Simulation summary

According to SevenNet-0 (machine-learned potential), V4MoWMnFe (space group #6) (2 + 2 superlattice) has a GH of 20.61 GPa, a Young's modulus E in the Hill approximation of 59.96 GPa, a Poisson's ratio νH in the Hill approximation of 0.455, a speed of sound (longitudinal, polycrystalline) of 5.153 km s⁻¹, a vt (polycrystal) of 1.486 km s⁻¹ and a Debye temperature (elastic) of 213.4 K.